First-principles data

Cu5AlO3S [P4mm, no. 99] by r²SCAN+rVV10 => cell volume per atom 11 Å^3/atom
orthorhombic Bi2S3(100) grown on orthorhombic Sb2S3(100) by r²SCAN+rVV10 with HSE06 band edges => VBM of Bi2S3 relative to Sb2S3 -0.282 eV
BaSn2F6 [C2/c], holes by r²SCAN + spin-orbit coupling => Seebeck coefficient (1e+18 cm⁻³ doping, 300 K) 690 μV/K, Seebeck coefficient (1e+19 cm⁻³ doping, 300 K) 492 μV/K, Seebeck coefficient (1e+20 cm⁻³ doping, 300 K) 295 μV/K, Seebeck coefficient (1e+21 cm⁻³ doping, 300 K) 113 μV/K
Nb-Ni compound Nb5Ni [P4/mmm, no. 123] by PET-OMat-S (machine-learned potential) (remark: without LO-TO splitting) => ω_max(Γ) 221 1/cm